Simulation summary

Calculations on CsSi3As3 (space group Pbam) with r2SCAN+rVV10 yield a convex hull distance ΔE_hull of 0.0 meV atom⁻¹, a cohesive energy Ec of 3.83 eV atom⁻¹ and a volumetric mass density of 3.84 g/cm^3.
With DFT-r2SCAN, we obtain for Li4YbN2 (space group I41/amd) a convex hull distance ΔE_hull of 58 meV atom⁻¹, a cohesive energy Ec of 3.20 eV atom⁻¹, a volumetric mass density of 4.39 g/cm^3 and an E_form (SOC) of -0.652 eV atom⁻¹.
With r2SCAN+rVV10, we obtain for C9H11NO6S (space group P-1) a convex hull distance ΔE_hull of 162 meV atom⁻¹, a cohesive energy Ec of 4.81 eV atom⁻¹ and a volumetric mass density of 1.73 g/cm^3.
Calculations on RuRb4O5 (space group C2) with DFT-r2SCAN yield a convex hull distance ΔE_hull of 21 meV atom⁻¹, a cohesive energy Ec of 3.79 eV atom⁻¹ and a volumetric mass density of 4.26 g/cm^3.
With DFT-r2SCAN, we obtain for Nb3Sr2RbO10 (space group P4/mmm) a convex hull distance ΔE_hull of 0.0 meV atom⁻¹, a cohesive energy Ec of 6.31 eV atom⁻¹ and a volumetric mass density of 4.93 g/cm^3.
Calculations on orthorhombic SrGe2 with DFT-r2SCAN yield a convex hull distance ΔE_hull of 16 meV atom⁻¹, a cohesive energy Ec of 3.74 eV atom⁻¹ and a volumetric mass density of 4.76 g/cm^3.
With DFT-r2SCAN, we obtain for NaKTeO3 (space group P-3) a convex hull distance ΔE_hull of 42 meV atom⁻¹, a cohesive energy Ec of 3.71 eV atom⁻¹, a volumetric mass density of 3.68 g/cm^3 and an E_form (SOC) of -1.581 eV atom⁻¹.
With DFT-r2SCAN, we obtain for Sr2ZnWO6 (space group I4/m) a convex hull distance ΔE_hull of 0.0 meV atom⁻¹, a cohesive energy Ec of 5.72 eV atom⁻¹, a volumetric mass density of 6.92 g/cm^3 and an E_form (SOC) of -2.702 eV atom⁻¹.
Calculations on MgCuNa2Br5 (space group Cmc2_1) with r2SCAN+rVV10 yield a convex hull distance ΔE_hull of 43 meV atom⁻¹, a cohesive energy Ec of 3.14 eV atom⁻¹ and a volumetric mass density of 3.95 g/cm^3.
Calculations on Li2GeAt4 (space group C2/m) with r2SCAN+rVV10 yield a convex hull distance ΔE_hull of 36 meV atom⁻¹, a volumetric mass density of 6.58 g/cm^3 and an E_form (SOC) of -0.588 eV atom⁻¹.
With r2SCAN+rVV10, we obtain for ordered Cs0.375Rb0.125K0.5Cl (space group R-3m) a convex hull distance ΔE_hull of 28 meV atom⁻¹, a cohesive energy Ec of 3.36 eV atom⁻¹ and a volumetric mass density of 2.75 g/cm^3.
Calculations on CsCoHfS3 (space group P21/m) with DFT-r2SCAN yield a convex hull distance ΔE_hull of 0.0 meV atom⁻¹, a cohesive energy Ec of 4.88 eV atom⁻¹, a volumetric mass density of 5.26 g/cm^3 and an E_form (SOC) of -1.436 eV atom⁻¹.
With r2SCAN+rVV10, we obtain for Tl2AsCl5 (space group I4mm) a convex hull distance ΔE_hull of 25 meV atom⁻¹, a cohesive energy Ec of 2.83 eV atom⁻¹, a volumetric mass density of 4.85 g/cm^3 and an E_form (SOC) of -0.996 eV atom⁻¹.
With r2SCAN+rVV10, we obtain for C10H10N12O2Zn (space group P21/c) a convex hull distance ΔE_hull of 248 meV atom⁻¹, a cohesive energy Ec of 4.81 eV atom⁻¹ and a volumetric mass density of 1.93 g/cm^3.
Calculations on CeBaNa2Se4 (space group P2/m) with r2SCAN+rVV10 yield a convex hull distance ΔE_hull of 62 meV atom⁻¹, a cohesive energy Ec of 4.24 eV atom⁻¹ and a volumetric mass density of 4.61 g/cm^3.
Calculations on NaCaMgFeSi4O12 (space group C2) with r2SCAN+U yield a convex hull distance ΔE_hull of 0.0 meV atom⁻¹ and a volumetric mass density of 3.42 g/cm^3.
Calculations on LaScP2O8 (space group P-3m1) with DFT-r2SCAN yield a convex hull distance ΔE_hull of 62 meV atom⁻¹, a cohesive energy Ec of 6.29 eV atom⁻¹ and a volumetric mass density of 3.87 g/cm^3.
Calculations on MgSn(PO4)2 (space group C2/m) with DFT-r2SCAN yield a convex hull distance ΔE_hull of 11 meV atom⁻¹, a cohesive energy Ec of 5.30 eV atom⁻¹, a volumetric mass density of 4.05 g/cm^3 and an E_form (SOC) of -2.423 eV atom⁻¹.
With r2SCAN+rVV10, we obtain for InScK2I6 (space group R3) a convex hull distance ΔE_hull of 47 meV atom⁻¹, a cohesive energy Ec of 3.05 eV atom⁻¹, a volumetric mass density of 3.87 g/cm^3 and an E_form (SOC) of -1.293 eV atom⁻¹.
Calculations on EuN3O9 (space group P2_1/c) with r2SCAN+rVV10 yield a convex hull distance ΔE_hull of 0.0 meV atom⁻¹, a cohesive energy Ec of 4.22 eV atom⁻¹ and a volumetric mass density of 3.38 g/cm^3.
Calculations on BaB2TeO6 (space group R-3) with DFT-r2SCAN yield a convex hull distance ΔE_hull of 136 meV atom⁻¹, a cohesive energy Ec of 5.62 eV atom⁻¹, a volumetric mass density of 4.59 g/cm^3 and an E_form (SOC) of -2.236 eV atom⁻¹.
With DFT-r2SCAN, we obtain for CuNaH3 (space group P-1) a convex hull distance ΔE_hull of 49 meV atom⁻¹, a cohesive energy Ec of 2.48 eV atom⁻¹ and a volumetric mass density of 2.24 g/cm^3.
Calculations on NbLiK2O4 (space group P2_1/c) with DFT-r2SCAN yield a convex hull distance ΔE_hull of 18 meV atom⁻¹, a cohesive energy Ec of 5.09 eV atom⁻¹ and a volumetric mass density of 3.09 g/cm^3.
With r2SCAN+rVV10, we obtain for (PH4)(HI2) (space group Cm) a convex hull distance ΔE_hull of 48 meV atom⁻¹, a cohesive energy Ec of 2.33 eV atom⁻¹, a volumetric mass density of 2.78 g/cm^3 and an E_form (SOC) of -0.059 eV atom⁻¹.